## K2MgSiSe4 [I-42m]
r²SCAN+rVV10 results
principal EFG component V_zz at the K site: 2.71 ×10²¹ V/m²
K quadrupolar asymmetry parameter η_Q: 0.59
magnitude of C_Q(K): 3.95 MHz
highest-frequency K NQR line: 2.09 MHz
principal EFG component V_zz at the Mg site: -1.13 ×10²¹ V/m²
Mg quadrupolar asymmetry parameter η_Q: 0.00

## ZrRhCu2 [I4/mmm]
r2SCAN results
principal EFG component V_zz at the Zr site: 1.92 ×10²¹ V/m²
Zr quadrupolar asymmetry parameter η_Q: 0.00
magnitude of C_Q(Zr): 8.17 MHz
highest-frequency Zr NQR line: 2.45 MHz
principal EFG component V_zz at the Rh site: -15.3 ×10²¹ V/m²
Rh quadrupolar asymmetry parameter η_Q: 0.00

## Tl2CoCr2Se6 [C2/m]
r2SCAN results
principal EFG component V_zz at the Tl site: -13.1 ×10²¹ V/m²
Tl quadrupolar asymmetry parameter η_Q: 0.42
principal EFG component V_zz at the Co site: 1.18 ×10²¹ V/m²
Co quadrupolar asymmetry parameter η_Q: 0.10
magnitude of C_Q(Co): 11.9 MHz
highest-frequency Co NQR line: 2.56 MHz

## V2MoMn3B4 [Amm2]
r2SCAN results
principal EFG component V_zz at the V site: -1.00 ×10²¹ V/m²
V quadrupolar asymmetry parameter η_Q: 1
magnitude of C_Q(V): 1.25 MHz
highest-frequency V NQR line: 0.240 MHz
principal EFG component V_zz at the Mo site: -2.48 ×10²¹ V/m²
Mo quadrupolar asymmetry parameter η_Q: 0.64

## CsAgPb2Cl6 [P1]
r²SCAN+rVV10 results
principal EFG component V_zz at the Cs site: -4.76 ×10²¹ V/m²
Cs quadrupolar asymmetry parameter η_Q: 0.87
magnitude of C_Q(Cs): 0.395 MHz
highest-frequency Cs NQR line: 0.078 MHz
principal EFG component V_zz at the Ag site: -4.32 ×10²¹ V/m²
Ag quadrupolar asymmetry parameter η_Q: 0.74

## C17H12ClN3O5 [P-1]
r²SCAN+rVV10 results
principal EFG component V_zz at the Cl site: 34.8 ×10²¹ V/m²
Cl quadrupolar asymmetry parameter η_Q: 0.14
magnitude of C_Q(Cl): 68.7 MHz
highest-frequency Cl NQR line: 34.5 MHz

## BaSm2Se4 [Pnma]
r²SCAN+rVV10 results
principal EFG component V_zz at the Ba site: -1.65 ×10²¹ V/m²
Ba quadrupolar asymmetry parameter η_Q: 0.70
magnitude of C_Q(Ba): 9.43 MHz
highest-frequency Ba NQR line: 5.09 MHz

## CaCu4Ga [P-6m2]
r2SCAN results
principal EFG component V_zz at the Ca site: 2.67 ×10²¹ V/m²
Ca quadrupolar asymmetry parameter η_Q: 0.00
magnitude of C_Q(Ca): 2.64 MHz
highest-frequency Ca NQR line: 0.565 MHz
principal EFG component V_zz at the Ga site: -4.53 ×10²¹ V/m²
Ga quadrupolar asymmetry parameter η_Q: 0.00

## Rb2NaPaS4 [P2/m]
r²SCAN+rVV10 results
principal EFG component V_zz at the Na site: 0.39 ×10²¹ V/m²
Na quadrupolar asymmetry parameter η_Q: 0.87
magnitude of C_Q(Na): 0.991 MHz
highest-frequency Na NQR line: 0.555 MHz
principal EFG component V_zz at the Pa site: 29.0 ×10²¹ V/m²
Pa quadrupolar asymmetry parameter η_Q: 0.78

## CuAgAl2 [P4/mmm]
r2SCAN results
principal EFG component V_zz at the Cu site: 0.47 ×10²¹ V/m²
Cu quadrupolar asymmetry parameter η_Q: 0.00
magnitude of C_Q(Cu): 2.48 MHz
highest-frequency Cu NQR line: 1.24 MHz
principal EFG component V_zz at the Ag site: 1.08 ×10²¹ V/m²
Ag quadrupolar asymmetry parameter η_Q: 0.00

## MgWB4 [Immm]
r2SCAN results
principal EFG component V_zz at the Mg site: 0.65 ×10²¹ V/m²
Mg quadrupolar asymmetry parameter η_Q: 0.88
magnitude of C_Q(Mg): 3.15 MHz
highest-frequency Mg NQR line: 0.849 MHz
principal EFG component V_zz at the W site: 6.35 ×10²¹ V/m²
W quadrupolar asymmetry parameter η_Q: 0.87

## Ca2Au3Zn5 [P-4m2]
r2SCAN results
principal EFG component V_zz at the Ca site: 2.00 ×10²¹ V/m²
Ca quadrupolar asymmetry parameter η_Q: 0.22
magnitude of C_Q(Ca): 1.98 MHz
highest-frequency Ca NQR line: 0.421 MHz

## AuGaS2 [Fdd2]
r2SCAN results
principal EFG component V_zz at the Ga site: 4.20 ×10²¹ V/m²
Ga quadrupolar asymmetry parameter η_Q: 0.57
magnitude of C_Q(Ga): 17.4 MHz
highest-frequency Ga NQR line: 9.15 MHz
principal EFG component V_zz at the S site: -8.85 ×10²¹ V/m²
S quadrupolar asymmetry parameter η_Q: 0.55

## MgZr2Au6 [C2/m]
r2SCAN results
principal EFG component V_zz at the Mg site: 0.28 ×10²¹ V/m²
Mg quadrupolar asymmetry parameter η_Q: 0.18
magnitude of C_Q(Mg): 1.34 MHz
highest-frequency Mg NQR line: 0.400 MHz
principal EFG component V_zz at the Zr site: -2.96 ×10²¹ V/m²
Zr quadrupolar asymmetry parameter η_Q: 0.67

## ZnMn3N2 [P63/mmc]
r2SCAN results
principal EFG component V_zz at the Zn site: -5.30 ×10²¹ V/m²
Zn quadrupolar asymmetry parameter η_Q: 0.01
magnitude of C_Q(Zn): 15.6 MHz
highest-frequency Zn NQR line: 4.69 MHz
principal EFG component V_zz at the N site: -0.42 ×10²¹ V/m²
N quadrupolar asymmetry parameter η_Q: 0.17

## TlICl5 [C2/c]
r²SCAN+rVV10 results
principal EFG component V_zz at the Tl site: -23.0 ×10²¹ V/m²
Tl quadrupolar asymmetry parameter η_Q: 0.55
principal EFG component V_zz at the I site: -177 ×10²¹ V/m²
I quadrupolar asymmetry parameter η_Q: 0.02
magnitude of C_Q(I): 2950 MHz
highest-frequency I NQR line: 885 MHz

## Ag2As3Se6 [C2/m]
r2SCAN results
principal EFG component V_zz at the Ag site: 1.22 ×10²¹ V/m²
Ag quadrupolar asymmetry parameter η_Q: 0.86

## Na2RuTeO6 [R3]
r2SCAN results
principal EFG component V_zz at the Ru site: -18.2 ×10²¹ V/m²
Ru quadrupolar asymmetry parameter η_Q: 0.00
magnitude of C_Q(Ru): 202 MHz
highest-frequency Ru NQR line: 60.7 MHz
principal EFG component V_zz at the Te site: 4.71 ×10²¹ V/m²
Te quadrupolar asymmetry parameter η_Q: 0.00

## Pb2PtCl6 [P21/c]
r²SCAN+rVV10 results
principal EFG component V_zz at the Pb site: 10.7 ×10²¹ V/m²
Pb quadrupolar asymmetry parameter η_Q: 0.61

## Mo3CrRh4 [I4/mmm]
r2SCAN results
principal EFG component V_zz at the Cr site: -0.48 ×10²¹ V/m²
Cr quadrupolar asymmetry parameter η_Q: 0.03
magnitude of C_Q(Cr): 1.76 MHz
highest-frequency Cr NQR line: 0.880 MHz
principal EFG component V_zz at the Rh site: 1.06 ×10²¹ V/m²
Rh quadrupolar asymmetry parameter η_Q: 0.22

## Rb2TlIrCl6 [Pmmn]
r²SCAN+rVV10 results
principal EFG component V_zz at the Rb site: 1.33 ×10²¹ V/m²
Rb quadrupolar asymmetry parameter η_Q: 0.27
magnitude of C_Q(Rb): 4.31 MHz
highest-frequency Rb NQR line: 2.18 MHz
principal EFG component V_zz at the Tl site: 1.65 ×10²¹ V/m²

## Ta6AlGe [Pm-3]
r2SCAN results
principal EFG component V_zz at the Ta site: -15.0 ×10²¹ V/m²
Ta quadrupolar asymmetry parameter η_Q: 0.78
magnitude of C_Q(Ta): 1151 MHz
highest-frequency Ta NQR line: 231 MHz
principal EFG component V_zz at the Al site: 0.00 ×10²¹ V/m²
principal EFG component V_zz at the Ge site: 0.00 ×10²¹ V/m²

## Y2NbRu5B2 [P4/mbm]
r2SCAN results
principal EFG component V_zz at the B site: 0.09 ×10²¹ V/m²
B quadrupolar asymmetry parameter η_Q: 0.50
magnitude of C_Q(B): 0.089 MHz
highest-frequency B NQR line: 0.046 MHz

## MgAgAu4 [C2/m]
r2SCAN results
principal EFG component V_zz at the Mg site: 0.44 ×10²¹ V/m²
Mg quadrupolar asymmetry parameter η_Q: 0.62
magnitude of C_Q(Mg): 2.10 MHz
highest-frequency Mg NQR line: 0.591 MHz
principal EFG component V_zz at the Ag site: 5.89 ×10²¹ V/m²
Ag quadrupolar asymmetry parameter η_Q: 0.44

## Sr2In7Sn [P-4m2]
r2SCAN results
principal EFG component V_zz at the Sr site: 0.94 ×10²¹ V/m²
Sr quadrupolar asymmetry parameter η_Q: 0.41
magnitude of C_Q(Sr): 6.95 MHz
highest-frequency Sr NQR line: 1.14 MHz
principal EFG component V_zz at the Sn site: -11.8 ×10²¹ V/m²
Sn quadrupolar asymmetry parameter η_Q: 0.00

## ScTiCu4 [P4/mmm]
r2SCAN results
principal EFG component V_zz at the Sc site: 0.62 ×10²¹ V/m²
Sc quadrupolar asymmetry parameter η_Q: 0.00
magnitude of C_Q(Sc): 3.30 MHz
highest-frequency Sc NQR line: 0.708 MHz
principal EFG component V_zz at the Ti site: 1.71 ×10²¹ V/m²
Ti quadrupolar asymmetry parameter η_Q: 0.00

## Sr3Co2NbO9 [C2]
r²SCAN+U results
principal EFG component V_zz at the Co site: 10.2 ×10²¹ V/m²
Co quadrupolar asymmetry parameter η_Q: 0.17
magnitude of C_Q(Co): 104 MHz
highest-frequency Co NQR line: 22.2 MHz
principal EFG component V_zz at the Nb site: -1.57 ×10²¹ V/m²
Nb quadrupolar asymmetry parameter η_Q: 0.70

## C17H14ClN3O4 [C2/c]
r²SCAN+rVV10 results
principal EFG component V_zz at the Cl site: -0.157 ×10²¹ V/m²
Cl quadrupolar asymmetry parameter η_Q: 0.81
magnitude of C_Q(Cl): 0.310 MHz
highest-frequency Cl NQR line: 0.171 MHz

## Fe2Rh3Ir5 [C2/m]
r2SCAN results
principal EFG component V_zz at the Fe site: -1.27 ×10²¹ V/m²
Fe quadrupolar asymmetry parameter η_Q: 0.77

## K4Pu3HfS8 [R-3m]
r²SCAN+rVV10 results
principal EFG component V_zz at the Hf site: -0.24 ×10²¹ V/m²
Hf quadrupolar asymmetry parameter η_Q: 0.00
magnitude of C_Q(Hf): 19.2 MHz
highest-frequency Hf NQR line: 4.10 MHz

## SrMgCuGa2 [Imm2]
r2SCAN results
principal EFG component V_zz at the Sr site: 3.85 ×10²¹ V/m²
Sr quadrupolar asymmetry parameter η_Q: 0.27
magnitude of C_Q(Sr): 28.4 MHz
highest-frequency Sr NQR line: 4.70 MHz
principal EFG component V_zz at the Mg site: -0.26 ×10²¹ V/m²
Mg quadrupolar asymmetry parameter η_Q: 0.42

## Sr3Cu2FeO9 [P-3m1]
r2SCAN results
principal EFG component V_zz at the Cu site: -0.54 ×10²¹ V/m²
Cu quadrupolar asymmetry parameter η_Q: 0.00
magnitude of C_Q(Cu): 2.88 MHz
highest-frequency Cu NQR line: 1.44 MHz
principal EFG component V_zz at the Fe site: -0.06 ×10²¹ V/m²
Fe quadrupolar asymmetry parameter η_Q: 0.00